Calculated properties

Within r2SCAN meta-GGA, ZrRe2 intermetallic (Fd-3m) is found to have a logarithmic mean energy of the phonons that couple in r2SCAN of 12.8 meV, a London penetration depth without defects in r2SCAN of 58 nm, a coherence length without defects in r2SCAN of 11 nm, a spread of the superconducting gap over the Fermi surface in r2SCAN of 26 % and a product of λ and the phonons' mean square energy in r2SCAN of 329 meV².